First-principles data

formula & symmetry & method & result \\
\hline
Ac$_2$H$_4$Te & No. 166 & r²SCAN & band centre from the valence band top (filled shells, Te 5s) -9.58 eV; electrons per atom (filled shells, Te 5p) 4.4; band centre from the valence band top (filled shells, Te 5p) -1.17 eV \\
Cs$_2$LiGaAs$_2$ & No. 72 & r²SCAN+rVV10 & band centre from the valence band top (filled shells, As 4s) -9.69 eV; electrons per atom (filled shells, As 4p) 4.3; band centre from the valence band top (filled shells, As 4p) -1.54 eV \\
Ba$_2$Ag$_2$HfSe$_5$ & No. 12 & r²SCAN+rVV10 & band centre from the valence band top (filled shells, Se 4p) -2.60 eV \\
Rb3AsBr6 & P21/c & r²SCAN+rVV10 & band centre from the valence band top (filled shells, Br 4p) -1.27 eV \\
Sr$_2$CrNpS$_6$ & No. 14 & r²SCAN & band centre from the valence band top (filled shells, S 3p) -2.18 eV \\
ZnIn$_2$SeS$_3$ & No. 10 & r²SCAN+rVV10 & band centre from the valence band top (filled shells, Se 4p) -1.74 eV; electrons per atom (filled shells, S 3p) 4.7; band centre from the valence band top (filled shells, S 3p) -2.59 eV \\